DFT results

rhombohedral Ag4AlBaIn2 (space group R-3m) by r2SCAN -> modulus of rigidity (G) 14.8 GPa, elastic modulus 40.6 GPa, Poisson ratio 0.38, D_calc 7.29 g/cm³, modulus of hydrostatic compression 52.9 GPa, Ranganathan–Ostoja-Starzewski anisotropy index 4.2
monoclinic Hf4Mg4N11V3 (space group C2/m) by r2SCAN -> modulus of rigidity (G) 168 GPa, elastic modulus 400 GPa
tetragonal DyS2 (space group P4/nmm) by r2SCAN -> modulus of rigidity (G) 49.0 GPa, elastic modulus 126 GPa, Poisson ratio 0.29, D_calc 6.40 g/cm³, modulus of hydrostatic compression 99.9 GPa, Ranganathan–Ostoja-Starzewski anisotropy index 0.33 [expt.: DyS2 (tetragonal): density = 6.48 g/cm³]
tetragonal Ge2PdSnSr (space group I4mm) by r2SCAN -> modulus of rigidity (G) 23.6 GPa, elastic modulus 64.1 GPa, Poisson ratio 0.36, D_calc 6.71 g/cm³, modulus of hydrostatic compression 74.0 GPa, Ranganathan–Ostoja-Starzewski anisotropy index 0.15
orthorhombic CuPd3V4 (space group C222) by r2SCAN -> modulus of rigidity (G) 75 GPa, elastic modulus 198 GPa
PdCu4 (space group I4/m) by r2SCAN -> modulus of rigidity (G) 50.0 GPa, elastic modulus 136 GPa, Poisson ratio 0.36, D_calc 9.82 g/cm³, modulus of hydrostatic compression 168 GPa, Ranganathan–Ostoja-Starzewski anisotropy index 1.8
orthorhombic As3BaRh5 (space group Cmcm) by r2SCAN -> modulus of rigidity (G) 58 GPa, elastic modulus 155 GPa
Mo4FeB3 (space group I4/mcm) by r2SCAN -> modulus of rigidity (G) 162 GPa, elastic modulus 411 GPa
trigonal FMoO (space group P3m1) by r2SCAN+U+rVV10 -> modulus of rigidity (G) 45.4 GPa, elastic modulus 113 GPa, Poisson ratio 0.24, D_calc 5.71 g/cm³, modulus of hydrostatic compression 41.2 GPa, Ranganathan–Ostoja-Starzewski anisotropy index 7.3
tetragonal SeSiTi (space group P4/nmm) by r2SCAN -> modulus of rigidity (G) 45.1 GPa, elastic modulus 105 GPa, Poisson ratio 0.17, D_calc 4.90 g/cm³, modulus of hydrostatic compression 20.5 GPa, Ranganathan–Ostoja-Starzewski anisotropy index 9.4
orthorhombic FeGeMn (space group Pnma) by r2SCAN -> modulus of rigidity (G) 47.5 GPa, elastic modulus 125 GPa, Poisson ratio 0.31, D_calc 7.85 g/cm³, modulus of hydrostatic compression 106 GPa, Ranganathan–Ostoja-Starzewski anisotropy index 2.3
cubic AgMgZn4 (space group F-43m) by r2SCAN -> modulus of rigidity (G) 45.6 GPa, elastic modulus 117 GPa, Poisson ratio 0.28, D_calc 7.08 g/cm³, modulus of hydrostatic compression 88.3 GPa, Ranganathan–Ostoja-Starzewski anisotropy index 0.29
rhombohedral CoCu2RhSc4 (space group R-3m) by r2SCAN -> modulus of rigidity (G) 46.1 GPa, elastic modulus 121 GPa, Poisson ratio 0.31, D_calc 5.88 g/cm³, modulus of hydrostatic compression 106 GPa, Ranganathan–Ostoja-Starzewski anisotropy index 0.09
tetragonal Al4NiZn (space group I4_1/amd) by r2SCAN -> modulus of rigidity (G) 57 GPa, elastic modulus 144 GPa
CoNi7Si8 (space group P-1) by r2SCAN -> modulus of rigidity (G) 93 GPa, elastic modulus 238 GPa
orthorhombic Al4CuPtSc2 (space group Amm2) by r2SCAN -> modulus of rigidity (G) 71.8 GPa, elastic modulus 178 GPa, Poisson ratio 0.24, D_calc 5.65 g/cm³, modulus of hydrostatic compression 115 GPa, Ranganathan–Ostoja-Starzewski anisotropy index 0.61
PdSn2 (space group Fm-3m) by r2SCAN -> modulus of rigidity (G) 24.4 GPa, elastic modulus 67.3 GPa, Poisson ratio 0.38, D_calc 8.39 g/cm³, modulus of hydrostatic compression 90.5 GPa, Ranganathan–Ostoja-Starzewski anisotropy index 0.00
cubic Ir6La4O19 (space group I23) by r2SCAN -> modulus of rigidity (G) 63.2 GPa, elastic modulus 164 GPa, Poisson ratio 0.30, D_calc 8.98 g/cm³, modulus of hydrostatic compression 137 GPa, Ranganathan–Ostoja-Starzewski anisotropy index 0.55
hexagonal Al3CuPd2Y3 (space group P-62m) by r2SCAN -> modulus of rigidity (G) 43.9 GPa, elastic modulus 115 GPa, Poisson ratio 0.30, D_calc 5.91 g/cm³, modulus of hydrostatic compression 97.5 GPa, Ranganathan–Ostoja-Starzewski anisotropy index 0.25
rhombohedral AgCa2Si (space group R3m) by r2SCAN+rVV10 -> modulus of rigidity (G) 16.5 GPa, elastic modulus 41.8 GPa, Poisson ratio 0.27, D_calc 3.04 g/cm³, modulus of hydrostatic compression 25.9 GPa, Ranganathan–Ostoja-Starzewski anisotropy index 2.6
rhombohedral BiRhS2 (space group R-3m) by r2SCAN -> modulus of rigidity (G) 23.9 GPa, elastic modulus 65.9 GPa, Poisson ratio 0.38, D_calc 7.15 g/cm³, modulus of hydrostatic compression 90.3 GPa, Ranganathan–Ostoja-Starzewski anisotropy index 5.6
orthorhombic Ni9Sn (space group Cmmm) by r2SCAN -> modulus of rigidity (G) 88 GPa, elastic modulus 230 GPa
rhombohedral Co3HfMn3Ru (space group R-3m) by r2SCAN -> modulus of rigidity (G) 92 GPa, elastic modulus 235 GPa
hexagonal In5RhY3 (space group P-62m) by r2SCAN -> modulus of rigidity (G) 47.2 GPa, elastic modulus 117 GPa, Poisson ratio 0.24, D_calc 7.27 g/cm³, modulus of hydrostatic compression 76.7 GPa, Ranganathan–Ostoja-Starzewski anisotropy index 0.22
Ba2Ca2Rh (space group C2/m) by r2SCAN+rVV10 -> modulus of rigidity (G) 7.9 GPa, elastic modulus 19.9 GPa, Poisson ratio 0.27, D_calc 3.60 g/cm³, modulus of hydrostatic compression 13.7 GPa, Ranganathan–Ostoja-Starzewski anisotropy index 1.6
monoclinic La5O12Pt2 (space group C2/m) by r2SCAN+rVV10 -> modulus of rigidity (G) 53 GPa, elastic modulus 141 GPa
Y6WO12 (space group R-3) by r2SCAN+rVV10 -> modulus of rigidity (G) 75 GPa, elastic modulus 195 GPa
orthorhombic Ag5Ba6Ge (space group Immm) by r2SCAN -> modulus of rigidity (G) 12.8 GPa, elastic modulus 33.1 GPa, Poisson ratio 0.29, D_calc 5.87 g/cm³, modulus of hydrostatic compression 26.5 GPa, Ranganathan–Ostoja-Starzewski anisotropy index 0.11
monoclinic C7H7MnN7O (space group Cc) by r2SCAN+rVV10 -> modulus of rigidity (G) 7.3 GPa, elastic modulus 19.2 GPa, Poisson ratio 0.32, D_calc 1.80 g/cm³, modulus of hydrostatic compression 16.4 GPa, Ranganathan–Ostoja-Starzewski anisotropy index 1.4
monoclinic Ba3Pt2Sr (space group C2/m) by r2SCAN+rVV10 -> modulus of rigidity (G) 7.1 GPa, elastic modulus 18.6 GPa, Poisson ratio 0.31, D_calc 5.76 g/cm³, modulus of hydrostatic compression 15.2 GPa, Ranganathan–Ostoja-Starzewski anisotropy index 1.6
VMoSb4 (space group Cm) by r2SCAN -> modulus of rigidity (G) 66.4 GPa, elastic modulus 161 GPa, Poisson ratio 0.21, D_calc 8.18 g/cm³, modulus of hydrostatic compression 92.0 GPa, Ranganathan–Ostoja-Starzewski anisotropy index 0.25
orthorhombic HfNZr2 (space group C222_1) by r2SCAN -> modulus of rigidity (G) 73 GPa, elastic modulus 187 GPa